Simulation summary

With optB88-vdW, we obtain for CoCu₂Ni [No. 8] a unit cell volume of 90.05 Å³ and a number of formula units Z of 2.
Calculations on MoWS₆ [No. 99] with DFT-PBEsol yield a unit cell volume of 231.2 Å³ and a number of atoms in the cell of 8.
With DFT (r2SCAN), we obtain for Nb₄Al₂BC [No. 149] a unit cell volume of 357.4 Å³ and a number of formula units Z of 3.
Calculations on CuIn4AlS8 [P-42m] with hybrid DFT (HSE06) yield a unit cell volume (Z = 1) of 342.5 Å³ and a volume per atom of 24.46 Å³.
With GFN1-xTB (tight binding), we obtain for In₃Al₂P₄Sb [No. 160] a unit cell volume (hexagonal axes) of 735.8 Å³, a number of atoms in the cell of 30 and a volume per atom of 24.53 Å³.
Calculations on CdAlInO₄ [No. 74] with DFT-PBEsol yield a unit cell volume (Z = 4) of 338.1 Å³.
Calculations on Ag7In2Sn [Cm] with DFT (r2SCAN) yield a unit cell volume (20 atoms) of 378.6 Å³ and a volume per atom of 18.93 Å³.
With DFT-PBEsol, we obtain for MoRh₆Sn [No. 123] a unit cell volume (8 atoms) of 115.0 Å³.
With DFT (r2SCAN), we obtain for Co₅Pt₄ [No. 139] a unit cell volume of 234.4 Å³ and a number of atoms in the cell of 18.
Calculations on K₃Cu₂MgF₉ [No. 47] with r2SCAN+U yield a unit cell volume of 193.7 Å³ and a number of formula units Z of 1.
With DFT (r2SCAN), we obtain for As₂S₅ [No. 2] a unit cell volume (14 atoms) of 431.6 Å³.
With DFT (LDA), we obtain for ThCr2Si2-type BaPd₂As₂ a unit cell volume (Z = 2) of 201.2 Å³ and a volume per atom of 20.12 Å³.
With DFT (r2SCAN), we obtain for CaYPd₈B₂ [No. 191] a unit cell volume (Z = 1) of 190.6 Å³.
With DFT-PBEsol, we obtain for ZrTiN2 [Pmmn] a unit cell volume (8 atoms) of 84.83 Å³.
Calculations on TcMn₆Ir₆ [No. 71] with DFT (r2SCAN) yield a unit cell volume (Z = 2) of 358.3 Å³ and a volume per atom of 13.78 Å³.
Calculations on Ta2NbRu3GeSi2 [Amm2] with DFT (r2SCAN) yield a unit cell volume (18 atoms) of 268.1 Å³.
Calculations on NbPtS₃Se [No. 6] with HSE06+D3(BJ) yield a unit cell volume of 107.8 Å³ and a number of atoms in the cell of 6.
Calculations on Cd₃ZnSTe₃ [No. 38] with DFT (r2SCAN) yield a unit cell volume (16 atoms) of 491.6 Å³.
Calculations on Ca₃Cd₂As₄ [No. 12] with DFT (r2SCAN) yield a unit cell volume (Z = 2) of 435.7 Å³.
Calculations on Pt7Si4 [P-43m] with DFT (r2SCAN) yield a unit cell volume of 179.1 Å³ and a number of atoms in the cell of 11.
Calculations on Cu₂Ga₂Se₃Te [No. 5] with rev-vdW-DF2 yield a unit cell volume of 385.4 Å³ and a number of formula units Z of 2.
Calculations on Ir6PbGe [P-6m2] with DFT-PBE (remark: doubtful) yield a unit cell volume (Z = 1) of 125.1 Å³ and a volume per atom of 15.64 Å³.
Calculations on Ni2SeO4 [P4122] with PBE+U yield a unit cell volume (Z = 4) of 324.5 Å³.
Calculations on PmAlO₃ [No. 167] with DFT (r2SCAN) yield a unit cell volume (hexagonal axes) of 314.7 Å³, a number of atoms in the cell of 30 and a volume per atom of 10.49 Å³.